DFT-r2SCAN run on CsUTaO6 (#74) finished: nearest neighbours (Ta–O) = 1.95 Å, nearest neighbours (U–O) = 2.06 Å, nearest neighbours (Cs–O) = 3.32 Å
DFT-r2SCAN run on strontium aluminum niobate (#225) finished: shear modulus = 117 GPa, Young's modulus = 290 GPa, Poisson ratio = 0.24, density = 5.50 g/cm³, hydrostatic bulk modulus = 185 GPa, universal anisotropy index = 0.07
DFT-r2SCAN run on Sr2Rh5B2 (R-3m) finished: unscreened plasma energy of free electrons = 3.60 eV, least unscreened plasma energy over polarisations = 3.19 eV, lowest plasmon = 9.92 eV, plasmonic quality −ε1/ε2 at 633 nm = 0.28, sunlight absorbed by an opaque piece = 40 %, daylight through a 10 nm film = 35 %
DFT-r2SCAN run on Mg3HgN2O (#123) finished: bulk modulus = 126 GPa
DFT-r2SCAN run on trisodium niobate (#13) finished: mean Bader charge (Na) = 0.87 e, mean Bader charge (Nb) = 2.79 e, mean Bader charge (O) = -1.35 e
DFT-r2SCAN run on BaPt4As6 (#15), at 600 K finished: lattice thermal conductivity = 4.4 W/(m K), isotopically pure lattice thermal conductivity = 4.4 W/(m K), lattice thermal conductivity in 100 nm grains = 2.8 W/(m K), lattice thermal diffusivity = 2.2 mm²/s, isochoric heat capacity = 2.03 MJ/(m³ K), heat capacity weighted anharmonic linewidth percent of frequency = 1.0
r²SCAN+rVV10 run on amorphous Si0.57Al0.16Mg0.16Sr0.11O1.65 (remark: a learned potential made the glass) finished: density = 2.787 g/cm³, Young's modulus = 78.797 GPa, mean coordination of the cations = 4.469, mean bond length = 1.890 Å, formation energy = -3.060 eV/atom
DFT-HSE06 run on pyrite-type MgTe2 (Pa-3) finished: theoretical least direct gap = 1.91 eV, density = 5.28 g/cm³, energy above competing phases = -21 meV/atom
vdW-DF2 run on MgLiVO4 (Cmcm), at 10 GPa finished: lowest optical phonon at the zone centre (negative if imaginary) = 107.2 cm⁻¹
DFT-r2SCAN run on YNiSn2 (#63) finished: reflectance (450 nm) = 47 %, reflectance (550 nm) = 50 %, reflectance (633 nm) = 52 %, reflectance (650 nm) = 52 %
r²SCAN with HSE06 band edges run on a-HfSiO4 with a crystalline Zr3Nb overlayer (remark: a learned potential made the glass; doubtful) finished: hole barrier = 4.887 eV
r²SCAN+rVV10 run on ordered VSe0.25Te1.75 (#156) finished: volume = 25.5 Å³/atom
DFT-r2SCAN run on Sr2Ag2Ga (#12) finished: states at the Fermi level = 0.63 per eV per atom
rMS-RPBEl run on vanadium(III) nitride (#139), on the lattice of MnN finished: density of states within about 0.4 eV of the Fermi level = 0.928 states/eV per atom
r²SCAN+rVV10 run on InS(010)/In6S7(001) stack finished: work of separation = 0.753 J/m², shortest distance across = 2.52 Å, interface dipole = 1.25 eV
DFT-r2SCAN run on ZrTiGe2O8 (#82), +2.4% biaxial strain in the (001) plane finished: hole mass (harmonic mean over directions) = 0.997 m_e, energy relative to the unstrained cell = 16.76 meV/atom, mean in-plane stress, positive in tension = 10.87 GPa
DFT-HSE06 run on Li4ZrS4 (#12) finished: theoretical least direct gap = 2.10 eV, theoretical band gap with spin-orbit coupling = 2.10 eV
DFT-r2SCAN run on ScIr5Ga4 (#123) finished: mean Bader charge (Sc) = 1.63 e, mean Bader charge (Ir) = -1.03 e, mean Bader charge (Ga) = 0.88 e
r²SCAN shifted to the HSE06 gap run on Tb(SO4)F·H2O (#14) finished: refractive index at long wavelengths = 1.63, electronic permittivity = 2.66, refractive index at 589 nm = 1.64, birefringence at long wavelengths = 0.036, birefringence at 589 nm = 0.036, Abbe number = 82
r²SCAN+rVV10 shifted to the HSE06 gap run on Ca3SnTe4 (#123) finished: refractive index at long wavelengths = 3.43, electronic permittivity = 11.8, birefringence at long wavelengths = 0.843, birefringence at 589 nm = 1.319, onset of direct absorption at 1 per μm = 1.00 eV
DFT-r2SCAN run on Y2Ir3CuGa4 (#115) (remark: metallic, and in good metals electrons carry most of the heat) finished: bulk over shear modulus = 5.25, longitudinal sound speed = 4.13 km/s, transverse sound speed = 1.61 km/s, mean sound speed = 1.82 km/s, Debye temperature = 209 K, minimum lattice thermal conductivity = 0.60 W/(m K)
r²SCAN+rVV10 run on AsS2 (#2) finished: bulk over shear modulus = 1.38, longitudinal sound speed = 3.09 km/s, transverse sound speed = 1.88 km/s, mean sound speed = 2.07 km/s, Debye temperature = 214 K, minimum lattice thermal conductivity = 0.46 W/(m K)
DFT-r2SCAN run on Ti3V3Ir2 (Pmm2) finished: states at the Fermi level = 0.70 per eV per atom
DFT-HSE06 run on sillimanite (Al2SiO5), oxygen interstitial finished: transition level above valence band (-1/-2) = 3.41 eV, transition level below conduction band (-1/-2) = 3.67 eV
M08-SO run on Ga2S2Te (#109) finished: theoretical widest gap near the Fermi level = 5.092 eV, theoretical gap between filled and empty levels = 5.092 eV
DFT-r2SCAN run on Ba3Zn2In4 (#12) finished: mean Bader charge (Ba) = 1.18 e, mean Bader charge (Zn) = -0.45 e, mean Bader charge (In) = -0.66 e
HSE06 with spin–orbit coupling run on BiAlF6 (#148), holes (remark: The holes are so heavy that they may hop rather than move in bands, which the calculation assumes) finished: Seebeck coefficient at 600 K (doping 1e+18 per cm³) = 811 μV/K, Seebeck coefficient at 600 K (doping 1e+19 per cm³) = 612 μV/K, Seebeck coefficient at 600 K (doping 1e+20 per cm³) = 414 μV/K, Seebeck coefficient at 600 K (doping 1e+21 per cm³) = 216 μV/K
DFT-r2SCAN run on ScRh3 (Pm-3m) finished: rms displacement along one axis at 0 K (Sc) = 0.045 Å, rms displacement along one axis at 0 K (Rh) = 0.035 Å
DFT-r2SCAN run on Mg4Au3Sb (I4/mmm) finished: elastic constant C33 = 108.7 GPa, elastic constant C44 = 33.78 GPa, Poisson's ratio (Hill average) = 0.344, longitudinal speed of sound in a polycrystal = 3.515 km/s, transverse speed of sound in a polycrystal = 1.716 km/s, elastic Debye temperature = 215.0 K
DFT-r2SCAN run on Mg2LuSbO6 (#12) (remark: doubtful) finished: hole mass (harmonic mean over directions) = 2.283 m_e
DFT-HSE06 run on indium gallium zinc oxide (#10), lithium–vacancy complex (Li_Zn–V_Ga), an ordered alloy (remark: the host may rearrange around Li_Zn–v_Ga(-1); Li_Zn–v_Ga(-3) can rearrange into a lower defect; Li_Zn–v_Ga can rearrange into a lower defect) finished: transition level above valence band (-1/-3) = 2.07 eV, transition level below conduction band (-1/-3) = 0.91 eV
DFT-HSE06 run on cubic Laves phase ZrMo2 finished: isotropic shear modulus = 68.5 GPa, isotropic Young's modulus = 185 GPa, isotropic Poisson's ratio = 0.351, elastic constant C11 = 286 GPa, elastic constant C12 = 168 GPa, elastic constant C13 = 168 GPa; vs experiment: shear modulus 66.1 GPa (C15 Laves, polycrystal, corrected for porosity, sample contains 5% Mo, pulse-echo ultrasound)